Within hybrid DFT (HSE06), monoclinic AuCs$_{6}$H$_{5}$ (space group C2/m) is found to have a theoretical bandgap of 2.9 eV. Within r²SCAN+U, monoclinic BaNi$_{3}$P$_{4}$O$_{14}$ (space group P2$_{1}$/c) is found to have a splitting between the top valence band and the next same-spin band of 0.08 eV. Within DFT (r2SCAN), monoclinic Ta$_{2}$MnSe$_{4}$ (space group C2/m) is found to have a bulk modulus B$_{0}$ of 81 GPa. tetragonal GaHg$_{2}$CuTe$_{4}$ (space group I$\bar{4}$2m) was studied in HSE06 + spin-orbit coupling, where its electron band mass equals 0.05 m_e. Within SevenNet-l3i5 (machine-learned potential), PdPtH6 (space group R-3) (+0.8% biaxial strain in the (10-10) plane) is found to have a lowest q = 0 optical phonon frequency ν$_{opt}$ (minus sign if imaginary) of -441.5 cm^-1. tetragonal RhNiCo$_{2}$ (space group I$\bar{4}$m2) was studied in DFT (r2SCAN), where its real permittivity ε′ at 633 nm equals -8.4 and its optical dielectric constant (imaginary part, 633 nm) equals 29. TiPt2S2Se4 (space group C2/m) was studied in r²SCAN+D3(BJ), where its lowest q = 0 optical phonon frequency ν$_{opt}$ (minus sign if imaginary) equals -113.0 cm^-1. orthorhombic Sr$_{3}$H$_{5}$Br (space group Cmcm) was studied in DFT (r2SCAN), where its ΔE$_{hull}$ equals 22 meV atom⁻¹, its cohesive energy equals 3.01 eV/atom and its ρ equals 3.71 g/cm³. Within DFT (r2SCAN), norsethite BaMgC$_{2}$O$_{6}$ (space group R$\bar{3}$m) is found to have a magnitude of e²qQ/h at the Mg site of 0.709 MHz, a frequency of the uppermost Mg NQR line of 0.213 MHz, a principal EFG component V$_{zz}$ at the C site of 3.10 ×10²¹ V/m², an EFG asymmetry parameter η at the C site of 0.00, a principal EFG component V$_{zz}$ at the O site of 12.2 ×10²¹ V/m² and an EFG asymmetry parameter η at the O site of 1. Within DFT (PBEsol), trigonal CuAuCo (space group P3m1) (+1% biaxial strain in the (11-20) plane) is found to have a lowest q = 0 optical phonon frequency ν$_{opt}$ (minus sign if imaginary) of 74.84 cm^-1. Within DFT (r2SCAN), orthorhombic Ru$_{6}$FeTa$_{5}$ (space group Immm) is found to have a nearest-neighbour bond length d(Ta–Ru) of 2.62 Å and a nearest-neighbour bond length d(Fe–Ru) of 2.79 Å. orthorhombic Cu2AgTlBr4 (space group I222, orthorhombic) was studied in r²SCAN+rVV10, where its hole eff. mass (b direction) equals 0.88 m_e, its hole effective mass along the a axis equals 1.5 m_e and its hole effective mass along the c axis equals 2.3 m_e. Within DFT (r2SCAN), orthorhombic FeHfB$_{3}$ (space group Cmcm) is found to have an intraband plasma frequency of 1.92 eV, a root-mean-square Fermi velocity of 2.59 ×10⁵ m/s, a resistivity–mean free path product (ρλ) of 37.7 ×10⁻¹⁶ Ω m², an ω$_{p}$,min of 1.63 eV, a maximum plasma frequency of 2.11 eV and a ρλ along the most favorable axis of 30.0 ×10⁻¹⁶ Ω m². a crystalline AuNb gate electrode on a-HfO$_{2}$, with 2 O/nm² at the interface was studied in DFT (r2SCAN) (remark: a learned potential made the glass; this method failed its lab check), where its Φ$_{m}$,eff equals 4.161 eV. monoclinic HfAgTlSeS$_{2}$ (space group P2$_{1}$/m) was studied in DFT (r2SCAN), where its nearest-neighbour bond length d(Ag–S) equals 2.49 Å, its nearest-neighbour bond length d(Hf–S) equals 2.57 Å, its nearest-neighbour bond length d(Hf–Se) equals 2.65 Å and its nearest-neighbour bond length d(Tl–S) equals 3.22 Å. Within r²SCAN+U, rhombohedral Mn$_{2}$S$_{3}$O$_{12}$ (space group R$\bar{3}$) (at 600 K) is found to have a frequency ω at which the normalized cumulative κ$_{L}$ reaches 50% of 47 cm^-1. rhombohedral Ag$_{2}$Sr$_{3}$ (space group R$\bar{3}$) was studied in DFT (r2SCAN), where its ρ (I ∥ a) at room temperature equals 50 μΩ-cm and its c-axis resistivity at room temperature equals 31 μΩ-cm. triclinic PdSe$_{2}$Br$_{2}$Cl$_{4}$ (space group P$\bar{1}$) was studied in DFT-LDA (remark: doubtful: it includes the strain energy of another functional's geometry), where its heat of formation equals -0.5 eV/atom. SrCaTeO5 (space group Cm) was studied in SevenNet-l3i5 (machine-learned potential) (remark: without LO-TO splitting), where its highest Γ-point phonon frequency equals 700 cm^-1. Within DFT (r2SCAN), tetragonal PtMoNb$_{14}$ (space group P4/mmm) is found to have a theoretical bandgap of 0.0 eV. hexagonal SnAgPu (space group P6$_{3}$/mmc) was studied in DFT (r2SCAN), where its principal EFG component V$_{zz}$ at the Ag site equals 3.64 ×10²¹ V/m², its EFG asymmetry parameter η at the Ag site equals 0.00, its principal EFG component V$_{zz}$ at the Sn site equals 11.3 ×10²¹ V/m² and its EFG asymmetry parameter η at the Sn site equals 0.00. Within r²SCAN+U, Ba3Fe2WO9 (space group P63mc) (at 600 K) is found to have a wavenumber below which modes carry 50% of the heat in a polycrystal with 100 nm grains of 55 cm^-1 and a wavenumber below which modes carry 90% of the heat in a polycrystal with 100 nm grains of 199 cm^-1. Within DFT (PBEsol), orthorhombic AlWO$_{4}$ (space group Cmmm) (remark: without LO-TO splitting) is found to have a highest Γ-point phonon frequency of 869 cm^-1. Within DFT (r2SCAN), CaPt2Ga2 (space group I4/mmm) is found to have a magnetic moment of 0.0 μB/atom. Within hybrid DFT (HSE06), chalcopyrite AlAgSe$_{2}$ (space group I$\bar{4}$2d) (+2% uniaxial strain along [001]) is found to have a lowest q = 0 optical phonon frequency ν$_{opt}$ (minus sign if imaginary) of 34.66 cm^-1. Within r²SCAN+U, triclinic MnTa$_{3}$P$_{6}$O$_{24}$ (space group P1) is found to have a principal EFG component V$_{zz}$ at the Mn site of 11.8 ×10²¹ V/m², an EFG asymmetry parameter η at the Mn site of 0.01, a magnitude of e²qQ/h at the Mn site of 93.8 MHz and a frequency of the uppermost Mn NQR line of 28.2 MHz. monoclinic CrGdI$_{6}$ (space group C2) was studied in r²SCAN+U+rVV10, where its Curie temperature T$_{C}$ equals 11 K, its mean-field transition temperature T$_{MF}$ equals 17 K, its Weiss constant θ equals 7.7 K, its magnon bandwidth W equals 5.7 meV, its spin-wave exchange stiffness D equals 4.2 meV Å² and its micromagnetic exchange constant equals 0.05 pJ/m. Within DFT (r2SCAN), Ca3Au2Sn2 (space group C2/m) is found to have an elastic stiffness C46 of 1.8 GPa. Within HSE06 + spin-orbit coupling, electron transport in monoclinic YSbSe$_{3}$ (space group P2$_{1}$/m) is found to have a (S²σ/τ)_max at room temperature of 6.1 ×10¹⁰ W/(m K² s), a (S²σ/τ)_max at T = 600 K of 12 ×10¹⁰ W/(m K² s) and a (S²σ/τ)_max at T = 900 K of 19 ×10¹⁰ W/(m K² s). the tetragonal AcAsS(110) surface (space group P4mm) was studied in DFT (r2SCAN), where its specific surface energy equals 0.9 J m⁻². A Bi-for-Ge substitution (BiGe) in monoclinic In$_{2}$Ag$_{2}$GeSe$_{6}$ (space group Cc) (1 in 4) was studied in hybrid DFT (HSE06), where its theoretical ε(lowest unoccupied) − ε(highest occupied) equals 0.000 eV. Within r²SCAN + spin-orbit coupling, electron transport in cubic TaLiO$_{3}$ (space group P2$_{1}$3) is found to have a (S²σ/τ)_max at room temperature of 18 ×10¹⁰ W/(m K² s), a (S²σ/τ)_max at T = 600 K of 37 ×10¹⁰ W/(m K² s) and a (S²σ/τ)_max at T = 900 K of 47 ×10¹⁰ W/(m K² s).